InAl₂P₂Bi (I4̄m2, #119) | DFT-PBEsol | unit cell volume (12 atoms) 305.7 Å³
AlB2-type TiB2 (P6/mmm) | PET-OMAD-S (machine-learned potential) | volume of the conventional unit cell 25.12 Å³ | number of atoms in the cell 3